1. orthorhombic SrGaZr2N4 [Cmcm]: r²SCAN states at the Fermi level 0.19 per eV per atom
2. InAlP2 [I-42d], electrons: HSE06 with spin–orbit coupling highest power factor over relaxation time (with a coefficient of at least 100 microvolt per K, 300 K) 7.4 ×10¹⁰ W/(m K² s), highest power factor over relaxation time (with a coefficient of at least 100 microvolt per K, 600 K) 29 ×10¹⁰ W/(m K² s)
3. tetragonal Sc2MgTiO [P4/mmm]: r²SCAN states at the Fermi level per eV per atom of its element (Sc 3d) 0.47, states at the Fermi level per eV per atom of its element (Ti 3d) 0.72, states at the Fermi level per eV per atom of its element (O 2p) 0.023
4. Rb3NiO3 [Cmcm]: r2SCAN+U computed band gap 1.63 eV
5. tetragonal SrRh2Ge2(001) surface [I4/mmm], outermost layer a half layer of Sr, subsurface Ge: r²SCAN work function 1.61 eV
6. tetragonal Sr2CoPtN [P4/mmm]: r²SCAN energy of formation -0.67 eV/atom
7. rhombohedral Rb2GaTe3O12 [R-3m]: r²SCAN magnetisation 0.045 T, spin polarisation at Fermi level -100 %
8. tetragonal Pt9InSb2 [P4/mmm]: r²SCAN plasma frequency 2.58 eV, rms Fermi velocity 3.62 ×10⁵ m/s, resistivity times mean free path 29.6 ×10⁻¹⁶ Ω m², lowest plasma frequency 2.05 eV, highest plasma frequency 2.81 eV, resistivity times mean free path along best axis 25.9 ×10⁻¹⁶ Ω m²
9. orthorhombic Zr2BC [Cmcm]: r²SCAN unscreened plasma energy of free electrons 3.73 eV, least unscreened plasma energy over polarisations 2.90 eV, lowest plasmon 19.77 eV, sunlight absorbed by an opaque piece 53 %, daylight through a 10 nm film 29 %, width of hyperbolic range 0.05 eV
10. monoclinic Cs6SCl [C2/m]: r²SCAN resistivity at 300 K of a square wire 8 nm wide in r2SCAN, with any correction for spin-orbit coupling 65.2 μΩ cm, Drude lifetime of the electrons at 300 K in r2SCAN, with any correction for spin-orbit coupling 37.2 fs, phonon-limited resistivity at 77 K by Ziman's formula in r2SCAN, with any correction for spin-orbit coupling 8.07 μΩ cm, plasma energy in r2SCAN, with any correction for spin-orbit coupling 1.96 eV, rise of the phonon-limited resistivity with temperature at 300 K in r2SCAN, with any correction for spin-orbit coupling 0.338 % per K, ratio of the highest to the lowest resistivity by direction 2.77
11. trigonal rhodium bromide [P-31c]: r2SCAN+rVV10 shifted to the HSE06 gap computed onset above band gap 0.11 eV, onset of direct absorption at 10 per μm 2.79 eV, direct absorption at 589 nm 0.00 per μm, efficiency of an ideal solar cell 0.5 μm thick by direct absorption 8.8 %
12. rhombohedral Y3Rh8Bi [R3m]: r²SCAN absorption of a small sphere in water (400 to 700 nm) 13 μm²/μm³, absorption of a small sphere in water (700 to 1350 nm) 2.9 μm²/μm³
13. monoclinic MgZnPoTe [Cc]: PET-MAD-S 1.6 (machine-learned potential) shear modulus (Hill average) 16.06 GPa, Young's modulus (Hill average) 42.28 GPa, Poisson's ratio (Hill average) 0.317, longitudinal speed of sound in a polycrystal 3.318 km/s, transverse speed of sound in a polycrystal 1.718 km/s, elastic Debye temperature 179.4 K
14. orthorhombic CsSmMgTe3 [Cmcm]: r2SCAN+rVV10 electron density of states mass 0.80 m_e, effective density of conduction states at 300 K 1.8e+19 per cm³, distance to the next conduction band 0.19 eV, hole mass 0.58 m_e, hole density of states mass 0.96 m_e, effective density of valence states at 300 K 2.4e+19 per cm³
15. tetragonal silver hexafluorotitanate [P4_2/mnm], F-site vacancy, Wyckoff 4f, x = 0.25, y = 0.25, z = 0: HSE06 transition level above valence band (+1/0) 3.17 eV, transition level below conduction band (+1/0) 1.05 eV, transition level above valence band (0/-1) 3.29 eV, transition level below conduction band (0/-1) 0.93 eV
16. tetragonal Cs2Ag2TiS4 [P4_2/mcm], temp. 300 K: r2SCAN+rVV10 cubic forces at classical thermal displacements percent of harmonic 21, four phonon percent of heat carrying phonons scattering 15, tunnelling percent of conductivity 10